{"formula": "Zr4ZnGa3", "sg": "Pmm2", "xc": "DFT (r2SCAN)", "DOS at E_F [per eV per atom]": 0.64}
{"formula": "Cu₂Li₂NaO₄", "sg": "C2/m, monoclinic", "xc": "hybrid DFT (HSE06)", "calculated bandgap [eV]": 1.68}
{"formula": "MnRb₆Te₄", "sg": "P6₃mc, hexagonal", "xc": "r2SCAN+rVV10", "mean Rb Bader volume [Å^3]": 31.4, "mean Mn Bader volume [Å^3]": 17.3, "mean Te Bader volume [Å^3]": 60.7}
{"formula": "Rb2CuBrCl2I", "sg": "Amm2", "xc": "DFT (r2SCAN)", "remark": "not the ground state", "average volume per atom [Å³/atom]": 36.1}
{"formula": "SnAu₂S₃", "sg": "Cmc2₁, orthorhombic", "xc": "r2SCAN+rVV10", "mean Au Bader volume [Å^3]": 26.6, "mean Sn Bader volume [Å^3]": 18.3, "mean S Bader volume [Å^3]": 25.9}
{"formula": "Ga₃LaCaS₇", "sg": "P2₁, monoclinic", "xc": "DFT (r2SCAN)", "unsigned quadrupole coupling constant (QCC) of La [MHz]": 49.2, "maximum lanthanum nuclear quadrupole resonance (NQR) frequency [MHz]": 9.70}
{"formula": "IrMgF₆", "sg": "R-3, rhombohedral", "case": "temperature: 300", "xc": "Boltzmann equation in PET-OMat, on a structure that the potential relaxed and DFT didn't", "mean frequency-normalised phonon linewidth at room temperature from MLIP-based Boltzmann transport [%]": 3.21, "relative coherence contribution to the lattice thermal conductivity at room temperature (BTE, machine-learned potential) [%]": 4.84, "proportion of heat-carrying phonon scattering due to 4-phonon interactions at room temperature (Peierls-Boltzmann equation, machine-learning force field) [%]": 12.1, "mean free path above which phonons carry half of the heat at room temperature (Boltzmann transport, machine-learned potential) [nm]": 28.1}
{"formula": "SnGa₄Ba₄Se₁₂", "sg": "P-42₁c, tetragonal", "xc": "DD-r2SCANH with spin-orbit coupling", "bandgap difference (lowest direct − fundamental, DD-r2SCANH) [eV]": 0.00}